[r2SCAN] AgHg2AlTe4 (I-4): unit cell volume (Z = 2) = 528.3 Å³
[PBEsol] Ta5Cr (Cmmm): unit cell volume = 199.4 Å³, number of formula units Z = 2, volume per atom = 16.62 Å³